Calculations on BaGa2Sn6 [P4/mmm] with r2SCAN yield an ε2 at 3 eV excluding the intraband (Drude) term of 15 and an ε2 at 5 eV excluding the intraband (Drude) term of 2.5.
Calculations on the lanthanum hafnium zirconium phosphide La2HfZrP4 [P2/m] with r2SCAN yield an ε2 at 0.5 eV excluding the intraband (Drude) term of 14, an ε2 at 0.75 eV excluding the intraband (Drude) term of 10, an ε2 at 1 eV excluding the intraband (Drude) term of 6.3, an ε2 at 1.25 eV excluding the intraband (Drude) term of 5.8, an ε2 at 1.5 eV excluding the intraband (Drude) term of 5.1 and an ε2 at 2 eV excluding the intraband (Drude) term of 6.9.
Calculations on intermetallic TiIr5 [Cmmm] with r2SCAN yield an ε2 at 0.5 eV excluding the intraband (Drude) term of 115, an ε2 at 0.75 eV excluding the intraband (Drude) term of 76, an ε2 at 1 eV excluding the intraband (Drude) term of 67, an ε2 at 1.25 eV excluding the intraband (Drude) term of 50, an ε2 at 1.5 eV excluding the intraband (Drude) term of 45 and an ε2 at 2 eV excluding the intraband (Drude) term of 40.
Calculations on palladium diselenide [C2/m] with r2SCAN yield an ε2 at 3 eV excluding the intraband (Drude) term of 11 and an ε2 at 5 eV excluding the intraband (Drude) term of 4.2.
Calculations on intermetallic Sr4Ag2Au5 [P2/m] with r2SCAN yield an ε2 at 3 eV excluding the intraband (Drude) term of 4.9 and an ε2 at 5 eV excluding the intraband (Drude) term of 4.8.
Calculations on the yttrium phosphide YP2 [P21/c] with r2SCAN yield an ε2 at 0.5 eV excluding the intraband (Drude) term of 0.00, an ε2 at 0.75 eV excluding the intraband (Drude) term of 0.11, an ε2 at 1 eV excluding the intraband (Drude) term of 1.0, an ε2 at 1.25 eV excluding the intraband (Drude) term of 4.1, an ε2 at 1.5 eV excluding the intraband (Drude) term of 8.2 and an ε2 at 2 eV excluding the intraband (Drude) term of 13.
Calculations on intermetallic Y6Cu5Al [Cmmm] with r2SCAN yield an ε2 at 3 eV excluding the intraband (Drude) term of 8.5 and an ε2 at 5 eV excluding the intraband (Drude) term of 7.9.
With r2SCAN, we obtain for intermetallic Ta5W3 [Cmmm] an ε2 at 3 eV excluding the intraband (Drude) term of 17 and an ε2 at 5 eV excluding the intraband (Drude) term of 17.
With r2SCAN, we obtain for Nb2AuGa [P4/mmm] an ε2 at 0.5 eV excluding the intraband (Drude) term of 95, an ε2 at 0.75 eV excluding the intraband (Drude) term of 45, an ε2 at 1 eV excluding the intraband (Drude) term of 29, an ε2 at 1.25 eV excluding the intraband (Drude) term of 27, an ε2 at 1.5 eV excluding the intraband (Drude) term of 24 and an ε2 at 2 eV excluding the intraband (Drude) term of 19.
Calculations on intermetallic SrCa2LaIn4 [R-3m] with r2SCAN yield an ε2 at 3 eV excluding the intraband (Drude) term of 7.5 and an ε2 at 5 eV excluding the intraband (Drude) term of 4.5.
Calculations on the lanthanum rhodium gold germanide LaRhAuGe2 [P4/nmm] with r2SCAN yield an ε2 at 3 eV excluding the intraband (Drude) term of 10 and an ε2 at 5 eV excluding the intraband (Drude) term of 8.4.
Calculations on YAg5Ga7 [Imm2] with r2SCAN yield an ε2 at 3 eV excluding the intraband (Drude) term of 14 and an ε2 at 5 eV excluding the intraband (Drude) term of 4.4.
Calculations on Y8AuSe4S3 [R-3m] with r2SCAN yield an ε2 at 0.5 eV excluding the intraband (Drude) term of 42, an ε2 at 0.75 eV excluding the intraband (Drude) term of 35, an ε2 at 1 eV excluding the intraband (Drude) term of 25, an ε2 at 1.25 eV excluding the intraband (Drude) term of 18, an ε2 at 1.5 eV excluding the intraband (Drude) term of 12 and an ε2 at 2 eV excluding the intraband (Drude) term of 7.6.
With r2SCAN, we obtain for Mg3Rh2Au [Cmmm] an ε2 at 0.5 eV excluding the intraband (Drude) term of 44, an ε2 at 0.75 eV excluding the intraband (Drude) term of 39, an ε2 at 1 eV excluding the intraband (Drude) term of 38, an ε2 at 1.25 eV excluding the intraband (Drude) term of 31, an ε2 at 1.5 eV excluding the intraband (Drude) term of 26 and an ε2 at 2 eV excluding the intraband (Drude) term of 17.
With r2SCAN, we obtain for intermetallic Cu8AuAl2 [C2/m] an ε2 at 0.5 eV excluding the intraband (Drude) term of 129, an ε2 at 0.75 eV excluding the intraband (Drude) term of 57, an ε2 at 1 eV excluding the intraband (Drude) term of 23, an ε2 at 1.25 eV excluding the intraband (Drude) term of 12, an ε2 at 1.5 eV excluding the intraband (Drude) term of 8.1 and an ε2 at 2 eV excluding the intraband (Drude) term of 5.8.
With r2SCAN+rVV10, we obtain for intermetallic CsIn2Bi2 [I4/mmm] an ε2 at 3 eV excluding the intraband (Drude) term of 11 and an ε2 at 5 eV excluding the intraband (Drude) term of 5.5.
Calculations on intermetallic Hf2Mn3Al [P63/mmc] with r2SCAN yield an ε2 at 3 eV excluding the intraband (Drude) term of 14 and an ε2 at 5 eV excluding the intraband (Drude) term of 7.8.
With r2SCAN, we obtain for intermetallic HfCo4Sn [F-43m] an ε2 at 0.5 eV excluding the intraband (Drude) term of 35, an ε2 at 0.75 eV excluding the intraband (Drude) term of 35, an ε2 at 1 eV excluding the intraband (Drude) term of 51, an ε2 at 1.25 eV excluding the intraband (Drude) term of 43, an ε2 at 1.5 eV excluding the intraband (Drude) term of 41 and an ε2 at 2 eV excluding the intraband (Drude) term of 33.
With r2SCAN, we obtain for intermetallic NbRuGa [P63/mmc] an ε2 at 0.5 eV excluding the intraband (Drude) term of 59, an ε2 at 0.75 eV excluding the intraband (Drude) term of 39, an ε2 at 1 eV excluding the intraband (Drude) term of 38, an ε2 at 1.25 eV excluding the intraband (Drude) term of 44, an ε2 at 1.5 eV excluding the intraband (Drude) term of 37 and an ε2 at 2 eV excluding the intraband (Drude) term of 26.
With r2SCAN, we obtain for intermetallic Y3Ni3In [Cmcm] an ε2 at 3 eV excluding the intraband (Drude) term of 11 and an ε2 at 5 eV excluding the intraband (Drude) term of 5.6.
With r2SCAN, we obtain for intermetallic Ni2IrPt2 [R-3m] an ε2 at 3 eV excluding the intraband (Drude) term of 13 and an ε2 at 5 eV excluding the intraband (Drude) term of 5.1.
Calculations on intermetallic Ta5VW6 [Immm] with r2SCAN yield an ε2 at 3 eV excluding the intraband (Drude) term of 18 and an ε2 at 5 eV excluding the intraband (Drude) term of 23.
Calculations on Sc2PtIn8 [P4/mmm] with r2SCAN yield an ε2 at 3 eV excluding the intraband (Drude) term of 16 and an ε2 at 5 eV excluding the intraband (Drude) term of 5.5.
With r2SCAN, we obtain for HfTiCSb [P-6m2] an ε2 at 0.5 eV excluding the intraband (Drude) term of 48, an ε2 at 0.75 eV excluding the intraband (Drude) term of 34, an ε2 at 1 eV excluding the intraband (Drude) term of 29, an ε2 at 1.25 eV excluding the intraband (Drude) term of 26, an ε2 at 1.5 eV excluding the intraband (Drude) term of 27 and an ε2 at 2 eV excluding the intraband (Drude) term of 19.